DFT results

According to HSE06 hybrid DFT, electrons in Dy2O3 (Ia-3) has an absolute Seebeck coefficient S(T = 300 K) at doping level N = 1e+18 cm⁻³ of -397 μV/K, an absolute Seebeck coefficient S(T = 300 K) at doping level N = 1e+19 cm⁻³ of -207 μV/K and an absolute Seebeck coefficient S(T = 300 K) at doping level N = 1e+20 cm⁻³ of -66 μV/K.
At the r2SCAN meta-GGA level, Ca3RhBi3 (C2/m) shows a mean atomic volume of 28.5 Å³/atom.
At the r2SCAN+rVV10 level, ScCr2Te4 (C2/m) shows a magnitude of ms(Sc) with SOC of 0.18 μB, a magnitude of ms(Cr) with SOC of 3.43 μB, a magnitude of ms(Te) with SOC of 0.13 μB and a spin contribution to the total magnetic moment with SOC of 7.02 μB per formula unit.
According to r2SCAN+rVV10, TcCl2F2 (Immm) has a principal component of the electric field gradient at the technetium site of -20.7 ×10²¹ V/m², an EFG asymmetry parameter η at the Tc site of 0.10, a Tc quadrupolar coupling magnitude of 64.7 MHz, a position of the highest-frequency peak in the technetium NQR spectrum of 10.8 MHz, a principal component of the electric field gradient at the fluorine site of 10.5 ×10²¹ V/m² and an EFG asymmetry parameter η at the F site of 0.02.
At the HSE06 hybrid DFT level, SnAs2S2 (R-3m) shows a theoretical band gap of 0.27 eV.
According to r2SCAN meta-GGA, CaLaRh2Al4 (Amm2) has a Ca 3d PDOS at EF (states/eV/Ca atom) of 0.24, a La 5d PDOS at EF (states/eV/La atom) of 0.52, a La 4f PDOS at EF (states/eV/La atom) of 0.064, a Rh 4d PDOS at EF (states/eV/Rh atom) of 0.30 and an Al 3p PDOS at EF (states/eV/Al atom) of 0.34.
According to r2SCAN+rVV10, CuMg2AlSe4 (Pmn2_1) has a formation energy of -1.08 eV/atom.
At the r2SCAN+rVV10 level, TiMo2SSe5 (P3m1) (remark: doubtful) shows an average DOS within approximately ±0.2 eV of the Fermi level of 0.432 states/eV per atom.
At the r2SCAN+SOC level, valence-band holes in MnP-type rhodium silicide (remark: The undoped crystal's own electrons and holes change the coefficient by 10 μV/K or more up to 10²¹ per cm³ at 300 K, up to 10²¹ at 600 K and up to 10²¹ at 900 K, and the second set's often at heavier doping and lower temperature too. Those values, of which some even have their sign reversed, hang on the overlap, and on giving electrons and holes the same relaxation time. HSE06 gives these bands no gap) shows an absolute Seebeck coefficient S(T = 300 K) at doping level N = 1e+18 cm⁻³ of -16 μV/K, an absolute Seebeck coefficient S(T = 300 K) at doping level N = 1e+19 cm⁻³ of -16 μV/K, an absolute Seebeck coefficient S(T = 300 K) at doping level N = 1e+20 cm⁻³ of -17 μV/K and an absolute Seebeck coefficient S(T = 300 K) at doping level N = 1e+21 cm⁻³ of -16 μV/K.
At the r2SCAN+U shifted to the HSE06 gap level, Li4FeRuO6 (C2) shows an index of refraction at 589 nm for light polarized perpendicular to the ab-plane of 2.32, a refractive index along the b axis at 589 nm of 2.58 and a refractive index along the a axis at 589 nm of 2.63.
At the r2SCAN meta-GGA level, the Te 3d XPS peak of PbSn3Te4 (Pm-3m) (reference: NiTe2, in space group 164) shows a binding energy below the valence band edge of 572.78 eV, a core-level shift of 0.16 eV, an initial-state shift of -0.22 eV and a final-state relaxation component of ΔBE of 0.38 eV.
At the r2SCAN meta-GGA level, the (001) facet of W3Mo (P2/m) (top layer half a plane of Mo, then W) shows an outward relaxation of surface Mo atoms relative to the slab center of -0.22 Å.
According to r2SCAN with HSE06 band edges, the N(Te) defect in Cu2CdGeTeS3 (Cm) (defect formation energy minimized over growth conditions) has a charge-state 0 formation energy (EF at the VB maximum) of 3.21 eV and a charge-state -1 formation energy (EF at the VB maximum) of 3.26 eV.
According to HSE06 hybrid DFT, electron carriers in TmCuPb (P6_3mc) has an absolute Seebeck coefficient S(T = 600 K) at doping level N = 1e+18 cm⁻³ of -19 μV/K, an absolute Seebeck coefficient S(T = 600 K) at doping level N = 1e+19 cm⁻³ of -19 μV/K, an absolute Seebeck coefficient S(T = 600 K) at doping level N = 1e+20 cm⁻³ of -19 μV/K and an absolute Seebeck coefficient S(T = 600 K) at doping level N = 1e+21 cm⁻³ of -20 μV/K.
According to r2SCAN meta-GGA, Zr6Rh16Si7 (Fm-3m) has a 450 nm reflectance of 57 %, a 550 nm reflectance of 57 %, a 633 nm reflectance of 57 % and a 650 nm reflectance of 57 %.
According to r2SCAN meta-GGA, CaCu2SiSe4 (I-42m) has a highest longitudinal piezoelectric constant e of 0.53 C m⁻², a maximum longitudinal piezoelectric coefficient d33* of 21.3 pC/N, a highest shear-mode piezoelectric charge coefficient of 87.0 pC/N, a magnitude of the hydrostatic piezoelectric coefficient dh of 0.0 pC/N, a piezoelectric voltage constant g33 maximized over crystal orientation of 186 mV m/N and a largest squared electromechanical coupling coefficient for thickness vibration of 3.6 %.
At the r2SCAN meta-GGA level, BaPtZn2 (R-3m) shows a 450 nm reflectance of 47 %, a 550 nm reflectance of 51 %, a 633 nm reflectance of 55 % and a 650 nm reflectance of 56 %.
At the r2SCAN meta-GGA level, MgZn12 (I4/mmm) shows a Zn 3d PDOS per atom integrated over occupied states of 10 and a band center ε_3d − EF of occupied Zn states of -7.96 eV.
At the r2SCAN meta-GGA level, HfRh4Zn2In (P4/mmm) shows a resistivity temperature coefficient α at room temperature of 0.36 % per K, a specific electrical resistance at 77 K of 1.3 μΩ cm, a 8 nm wire resistivity at room temperature along the best of three axes of 21 μΩ cm, a current-weighted carrier mean free path ℓ (300 K) of 39 nm, a Drude scattering time τ at room temperature of 48 fs and a Wiedemann–Franz electronic thermal conductivity at room temperature of 97 W/(m·K).
At the DD-RSH-CAM level, O vacancy in Sc2Mo3O12 (Pbcn) (site 8d at 0.24 0.32 0.49) (remark: further charges may be stable) shows a (2+/+) thermodynamic transition level above the valence band edge of 4.72 eV, a (2+/+) thermodynamic transition level below the conduction band edge of 2.67 eV, a (+/0) thermodynamic transition level above the valence band edge of 5.46 eV and a donor ionization energy (+/0) of 1.93 eV.
At the r2SCAN+rVV10 shifted to the HSE06 gap level, NaTl2PaSe4 (P2/m) shows a refractive index extrapolated to infinite wavelength of 2.69, an ε_inf of 7.26, a real refractive index (589 nm) of 3.01, a birefringence in the long-wavelength limit of 0.349, an optical anisotropy Δn (589 nm) of 0.513 and a photon energy at which the direct absorption coefficient reaches 1 μm⁻¹ of 2.33 eV.
According to HSE06 hybrid DFT, the (110) facet of CuGaTeS (I2_12_12_1) (top layer CuGaS2, then CuGaTe2, from the bulk band edges) has a surface ionization potential of 5.48 eV.
According to HSE06 hybrid DFT, the neutral Si(i) defect in Sc2Pt3CuSi4 (P-4m2) (40-atom simulation cell, with respect to the elemental phases) (remark: doubtful: it includes the strain energy of another functional's geometry) has a defect formation enthalpy ΔHf of 2.20 eV.
At the r2SCAN+rVV10 with HSE06 band edges level, the F(Se) defect in AlSiSe3 (P-31m) (defect formation energy minimized over growth conditions) (remark: further charges may be stable) shows a charge-state +1 formation energy (EF at the VB maximum) of 0.46 eV, a charge-state 0 formation energy (EF at the VB maximum) of 1.86 eV and a charge-state -1 formation energy (EF at the VB maximum) of 3.15 eV.